Computed values

Crystal, Space group, Theory, Unit-cell volume [Å³], Number of formula units Z, Volume per atom [Å³]
MgMnO2, P21/m, DFT-r2SCAN, 160.7, 4, 10.04